MoBO₃ (space group R3̄c, no. 167), temperature: 300, mass of: Mo, mass: 45.0 by Boltzmann equation in r2SCAN+U, with Mo's mass set to 45 (remark: without scattering by spins) -> κ_lat,b(300 K) from r²SCAN+U BTE calculations with the mass of one atomic species changed 44.71 W/mK, c-axis lattice thermal conductivity at 300 K from the Boltzmann transport equation in r2SCAN+U with the atomic mass of one element modified 41.73 W/mK